BiTe2 in C2/m, sheet, 3 layers | r²SCAN+D3(BJ) | hole effective mass (harmonic mean over directions): 0.153 m₀
Co₇Er₂B₃ in No. 191 | r2SCAN meta-GGA | Er 5d PDOS per atom integrated over occupied states: 2.3 | occupied Er 5d band center relative to the Fermi level: -2.96 eV | Co 3d PDOS per atom integrated over occupied states: 7.8 | occupied Co 3d band center relative to the Fermi level: -2.45 eV | B 2p PDOS per atom integrated over occupied states: 2.7 | occupied B 2p band center relative to the Fermi level: -4.13 eV
AgB2PO6 in C2/c | r²SCAN+rVV10 | Ag 4d PDOS per atom integrated over occupied states: 9.9 | normalized first moment of the occupied Ag 4d projected density of states about the VBM: -1.85 eV | B 2p PDOS per atom integrated over occupied states: 1.1 | normalized first moment of the occupied B 2p projected density of states about the VBM: -7.26 eV | P 3p PDOS per atom integrated over occupied states: 1.2 | normalized first moment of the occupied P 3p projected density of states about the VBM: -6.56 eV
MnCrTaTi in No. 216 | r2SCAN meta-GGA | bulk modulus B_0: 175 GPa
ordered Hf₀.₈Zr₀.₂C in No. 87 | r²SCAN, from the optical spectrum | plasma frequency of the conduction electrons: 3.58 eV
B₇AlN₄P₄ in No. 156 | PET-OMat-S (machine-learned potential) | elastic stiffness coefficient c44: 78.41 GPa | Poisson's ratio (Voigt–Reuss–Hill average): 0.273 | longitudinal acoustic velocity (polycrystalline average): 10.43 km s⁻¹ | aggregate shear-wave velocity V_S: 5.832 km s⁻¹ | θ_D^el: 913.2 K
Cu₃YBa₄O₉ in No. 223 | r2SCAN meta-GGA | Ba 5p PDOS per atom integrated over occupied states: 5.9 | occupied Ba 5p band center relative to the Fermi level: -11.61 eV | Y 4d PDOS per atom integrated over occupied states: 1.4 | occupied Y 4d band center relative to the Fermi level: -3.44 eV | Cu 3d PDOS per atom integrated over occupied states: 9.2 | occupied Cu 3d band center relative to the Fermi level: -3.06 eV
Imma Zn2SnO4(001) [spinel (100)] on P42/mnm GeO2(110) | r²SCAN+rVV10 | shortest nearest-neighbor distance across the interface: 1.81 Å
anatase-type tantalum oxynitride | r2SCAN meta-GGA | electron effective mass in the ab plane: 0.29 m₀ | electron m* (∥ c): 2.3 m₀
Al2Sn(BO3)2F2 in I41/amd, Cl on O's site, site 32i at 0.1 0.13 0.72 | HSE06 hybrid DFT | (+/0) donor level above the valence band: 3.69 eV | (+/0) donor level below the conduction band: 1.64 eV | (0/-) acceptor level above the valence band: 3.74 eV | (0/-) acceptor level below the conduction band: 1.59 eV
KYP2S6 in P-1 | r2SCAN meta-GGA | mean K Bader volume: 20.7 Å3 | mean Y Bader volume: 15.1 Å3 | mean P Bader volume: 10.8 Å3 | mean S Bader volume: 30.5 Å3
Fe₃LaCa₂O₈ in No. 26 | r2SCAN meta-GGA | antiferromagnetic ordering temperature: 692 K | mean-field ordering temperature: 1010 K | θ_CW: -963 K | magnon bandwidth: 115 meV | maximum spin wave speed c_max: 40 km s⁻¹